Simulation summary

formula  space group  method  remark  energy of mixing from TiCo and TiNi in the Cmcm structure [meV/atom]
Ti4CoNi3  Amm2  DFT-HSE06  doubtful: it includes the strain energy of another functional's geometry  16.94